theta-Al2O3 (C2/m, monoclinic) by HSE06 => theoretical energy gap 6.59 eV [experiment: band gap = 7.4 eV (θ)]
chalcopyrite CuInS2 (I-42d, tetragonal), based on the r2SCAN crystal structure by HSE06 with spin-orbit coupling => theoretical lowest direct bandgap 1.18 eV [experiment: band gap = 1.53 eV (chalcopyrite, 300 K)]
YbNi3Ga2 (P6/mmm, hexagonal) by r²SCAN (remark: Two compounds that might be among its lowest competing phases, Yb2Ni14Ga3 (structure by analogy, space group P6_3/mmc, with 38 atoms in its primitive cell) and Yb2Ni5Ga5 (structure by analogy, space group Pm, with 36 atoms in its primitive cell), went uncalculated, so the energy above the hull may be too low) => hull distance 0.0 meV per atom
RbLiGeF6 (P312, trigonal), (11-20) slab, 7.8-Å-thick slab by LDA => surface IP 6.96 eV
C13H9BCl3N (P-1, triclinic) by r2SCAN+rVV10 => first-neighbor distance r(C–H) 1.08 Å, d_NN(C–C) 1.36 Å, first-neighbor distance r(C–N) 1.38 Å, first-neighbor distance r(B–N) 1.59 Å, first-neighbor distance r(B–Cl) 1.86 Å
NaAgUS3 (P21/m) by r²SCAN => DOS-weighted average of E − E_F over occupied S 3p states -3.36 eV
Mn2CoNi (Fm-3m, cubic) by r²SCAN => density 7.89 g/cm^3, E_hull (compound itself excluded from the hull) 10 meV per atom, atomisation energy per atom 4.21 eV atom⁻¹, total density of states (TDOS) at E_F 0.42 per eV per atom
ordered In0.5Al0.5N (Pna21, orthorhombic), C incorporated on the N sublattice (C_N), site 4a: 0.1 0.15 0.41 by r2SCAN with HSE06 band edges => E(3+/1+) - E_VBM 0.41 eV, E_CBM - E(3+/1+) 2.37 eV, E(1+/0) - E_VBM 0.83 eV, donor ionization energy (1+/0) 1.94 eV, acceptor ionization energy (0/1-) 1.47 eV, E_CBM - E(0/1-) 1.31 eV
Ca4ZnSn2 (R-3m), (01-12) surface, ending in half a plane of Zn over 2 Ca by r²SCAN => outward displacement of the outermost Zn atoms relative to the slab centre -0.19 Å
Zr2TiRh2In3 (Amm2, orthorhombic) by r²SCAN => shear modulus 57.4 GPa, elastic modulus (E) 150 GPa, Poisson ratio (ν) 0.30, density 8.41 g/cm^3, modulus of hydrostatic compression 127 GPa, elastic anisotropy (universal index) 0.10
LiNdTiO4 (P4/nmm, tetragonal) by r²SCAN => lithium electric field gradient (V_zz) 0.191 ×10²¹ V/m², EFG asymmetry (Li) 0.00, magnitude of the Li quadrupole coupling constant 0.185 MHz, highest-frequency Li NQR line 0.092 MHz, titanium electric field gradient (V_zz) 3.04 ×10²¹ V/m², EFG asymmetry (Ti) 0.00
ordered Cd0.25Hg0.75O (Pm, monoclinic) by r2SCAN+D3(BJ) (remark: doubtful: the cell and its end members may not have kept one structure) => formation energy referenced to the Pnma phases of HgO and CdO 44.07 meV per atom
Pb3Be2S5 (R-3m, rhombohedral) by PET-OMAD-S (machine-learned potential) => minimum optical phonon frequency ω_min at the Γ point (imaginary modes negative) -144.5 cm-1
La2MoSiO8 (P21/c, monoclinic) by r²SCAN => Bader volume averaged over La sites 17.8 Å^3, Bader volume averaged over Mo sites 9.8 Å^3, Bader volume averaged over Si sites 2.8 Å^3, Bader volume averaged over O sites 14.0 Å^3
As2P (C2/m, monoclinic) by r2SCAN with spin–orbit coupling (remark: The undoped crystal's own electrons and holes change the coefficient by 10 μV/K or more up to 10¹⁸ per cm³ at 900 K, and the second set's often at heavier doping and lower temperature too. Those values hang on the gap, and on giving electrons and holes the same relaxation time. r2SCAN usually makes a gap too narrow. HSE06 gives these bands a gap of 1.47 eV) => intrinsic σ/τ along the most conductive axis at 600 K 0.00023 ×10¹⁸ per Ω m s, intrinsic σ/τ along the most conductive axis at 900 K 0.018 ×10¹⁸ per Ω m s, undoped conductivity-to-relaxation-time ratio in the second most conductive principal direction at 600 K 0.00016 ×10¹⁸ per Ω m s, undoped conductivity-to-relaxation-time ratio in the second most conductive principal direction at 900 K 0.013 ×10¹⁸ per Ω m s, undoped σ/τ along the least conducting axis at 600 K 9.1e-05 ×10¹⁸ per Ω m s, undoped σ/τ along the least conducting axis at 900 K 0.0076 ×10¹⁸ per Ω m s
SrRu(PO4)2 (C2/m) by r²SCAN => elastic stiffness C44 58.9 GPa, elastic stiffness C55 44.0 GPa, elastic stiffness C66 47.3 GPa, elastic stiffness C15 -19.9 GPa, elastic stiffness C25 -22.7 GPa, elastic stiffness C35 -13.0 GPa
SrPtBi (P-6m2) by r2SCAN+rVV10 => D(E_F) 0.44 per eV per atom
SrPd2Bi (R-3m) by r2SCAN+rVV10 => magnitude of the Pd quadrupole coupling constant 137 MHz, highest-frequency Pd NQR line 41.1 MHz, bismuth electric field gradient (V_zz) -2.15 ×10²¹ V/m², EFG asymmetry (Bi) 0.00, magnitude of the Bi quadrupole coupling constant 21.9 MHz, highest-frequency Bi NQR line 3.65 MHz
NaEuTi2O6 (Pmn21, orthorhombic) by r²SCAN => μ_0M 0.63 T
PbFe(BO3)2 (R-3) by r2SCAN+U => bulk elastic modulus 135 GPa
Sn2SiS4 (P21/m, monoclinic) by r2SCAN+rVV10 => hole effective mass at 15° from the normal to the ab plane 0.46 mₑ, hole mass 15° off the a-axis 0.51 mₑ, m_h* (∥ b) 1.1 mₑ
Ba8Rh3Pt (R-3m, rhombohedral) by r2SCAN+rVV10 => interband ε_2 at 3 eV 7.5, interband ε_2 at 5 eV 2.8
Ba3GeO4 (Pmn21, orthorhombic) by r²SCAN => hole effective mass along the a axis 0.59 mₑ, effective hole mass along the crystallographic c axis 1.7 mₑ, m_h* (∥ b) 1.7 mₑ
pyroxene-type BiGaO3(010)/orthorhombic InGaN2(010) [wurtzite (10-10)] interface by r2SCAN+rVV10 => W_sep 1.01 J/m^2, minimum distance across the interface d_min 2.11 Å, interface dipole Δ -0.987 eV